Computed values

We ran r²SCAN with independent particles and HSE06's gap, at long wavelengths on Ruddlesden-Popper Ba2PbO4 (gap: HSE06, wavelength: 589, thickness: 500) and found that its zero-frequency IPA refractive index n(0) is 2.09 and its long-wavelength birefringence in the independent-particle approximation is 0.083.
We ran r²SCAN with independent particles and HSE06's gap, at long wavelengths on Cs2InGaH4 (P21/m) (gap: HSE06, wavelength: 589, thickness: 500) and found that its zero-frequency IPA refractive index n(0) is 2.37 and its long-wavelength birefringence in the independent-particle approximation is 1.033.